First-principles data

Formula	Method	Work of separation [J/m²]	Shortest distance across [Å]	Contact potential [eV]
ThN(100) [Fm$\bar{3}$m] on top of PaN(100) [Fm$\bar{3}$m]	r2SCAN+rVV10	3.57	2.47	0.164
Pm-3m BaNbO3(111) on Pnma Ni3B(010)	r2SCAN+rVV10	3.41	2.01	-0.307